Formula  Space group  Case  Functional  Remark  Result
BaGaAlTe4  P4/nbm, No. 125  at 300 kelvin  r2SCAN+rVV10  -  lattice thermal conductivity κL in the a direction 1.5 W/mK; LTC along the b-axis 1.5 W/mK; c-axis phonon thermal conductivity kph 2.5 W/mK
Ge2SbSe3  P21/m  at 300 K  r2SCAN+rVV10  metallic, and in good metals electrons carry most of the heat; the lattice part leaves out scattering by electrons, so may be too high  lattice thermal conductivity 1.7 W/mK; isotopically pure κph 1.8 W/mK; κL at 100 nm grain size 1.4 W/mK; phonon thermal diffusivity 1.1 mm²/s; heat capacity at constant volume (Cv) 1.54 MJ/(m³ K); anharmonic phonon linewidth as a percentage of phonon frequency (weighted by heat capacity) 2.7
Sm2ZrS5  Pnma, No. 62  at 600 kelvin  r²SCAN  -  lattice thermal conductivity 1.6 W/mK; isotopically pure κph 1.6 W/mK; κL at 100 nm grain size 1.3 W/mK; phonon thermal diffusivity 0.83 mm²/s; heat capacity at constant volume (Cv) 1.92 MJ/(m³ K); anharmonic phonon linewidth as a percentage of phonon frequency (weighted by heat capacity) 3.7
NiTeO4  P21/c, No. 14  at 300 kelvin  r2SCAN+U  -  lattice thermal conductivity κL in the a direction 16 W/mK; LTC along the b-axis 17 W/mK; c-axis phonon thermal conductivity kph 24 W/mK
BaNi2(PO4)2  R-3, No. 148  at 300 kelvin  r2SCAN+U  -  lattice thermal conductivity 5.0 W/mK; isotopically pure κph 5.0 W/mK; κL at 100 nm grain size 3.7 W/mK; phonon thermal diffusivity 2.1 mm²/s; heat capacity at constant volume (Cv) 2.36 MJ/(m³ K); anharmonic phonon linewidth as a percentage of phonon frequency (weighted by heat capacity) 1.7
ZnMnGa4S8  C2, No. 5  at 600 kelvin  r²SCAN  -  lattice thermal conductivity κL in the a direction 4.4 W/mK; LTC along the b-axis 6.2 W/mK; c-axis phonon thermal conductivity kph 4.0 W/mK
CuRuF6  P-1, No. 2  at 600 kelvin  r²SCAN  -  lattice thermal conductivity κL in the a direction 2.9 W/mK; LTC along the b-axis 2.2 W/mK; c-axis phonon thermal conductivity kph 3.9 W/mK
ordered Ba0.25Sr0.25Ca0.5Te  P2/m, No. 10  at 600 kelvin  r2SCAN+rVV10  -  lattice thermal conductivity 2.3 W/mK; isotopically pure κph 2.3 W/mK; κL at 100 nm grain size 1.7 W/mK; phonon thermal diffusivity 2.0 mm²/s; heat capacity at constant volume (Cv) 1.15 MJ/(m³ K); anharmonic phonon linewidth as a percentage of phonon frequency (weighted by heat capacity) 3.5
Tb3NS3  Pnma, No. 62  at 300 kelvin  r²SCAN  -  lattice thermal conductivity 2.6 W/mK; isotopically pure κph 2.6 W/mK; κL at 100 nm grain size 1.9 W/mK; phonon thermal diffusivity 1.5 mm²/s; heat capacity at constant volume (Cv) 1.74 MJ/(m³ K); anharmonic phonon linewidth as a percentage of phonon frequency (weighted by heat capacity) 1.8
alpha-uranyl hydroxide  -  at 300 kelvin  r2SCAN+rVV10  -  lattice thermal conductivity 7.1 W/mK; isotopically pure κph 7.1 W/mK; κL at 100 nm grain size 5.1 W/mK; phonon thermal diffusivity 2.9 mm²/s; heat capacity at constant volume (Cv) 2.44 MJ/(m³ K)
Sr3V2O3S4  P63, No. 173  at 300 kelvin  r²SCAN  -  lattice thermal conductivity 1.4 W/mK; isotopically pure κph 1.4 W/mK; κL at 100 nm grain size 1.1 W/mK; phonon thermal diffusivity 0.78 mm²/s; heat capacity at constant volume (Cv) 1.79 MJ/(m³ K); anharmonic phonon linewidth as a percentage of phonon frequency (weighted by heat capacity) 2.7
LaZnPO  R-3m, No. 166  at 600 kelvin  r²SCAN  -  lattice thermal conductivity κL in the a direction 4.9 W/mK; LTC along the b-axis 4.9 W/mK; c-axis phonon thermal conductivity kph 3.0 W/mK